compound, symmetry, case, method, result
Hf3Co2Zn3(10-10) slab, P-62m, slab thickness = 5.8 Å, PBEsol+DMFT, Sommerfeld parameter γ 22.288 mJ/(mol K²)
La4CoGa, C2/c, -, r2SCAN, E_hull 57 meV per atom; energy of cohesion 4.10 eV atom⁻¹; density of states at the Fermi level 0.90 per eV per atom; bare linear specific-heat coefficient γb 12.72 mJ/(mol K²); crystallographic density Dx 6.45 g/cc
Pd10Au11Sn3, P4mm, -, r2SCAN, E_hull 27 meV per atom; energy of cohesion 3.92 eV atom⁻¹; density of states at the Fermi level 0.21 per eV per atom; bare linear specific-heat coefficient γb 12.2 mJ/(mol K²); crystallographic density Dx 14.85 g/cc; formation energy per atom including spin-orbit coupling -0.238 eV atom⁻¹
InW2N5, Pbam, -, "PET-MAD, harmonic, at constant volume, on a structure that the potential relaxed and DFT didn't", harmonic heat capacity at 298 K by a learned potential 147.2 J/(mol K)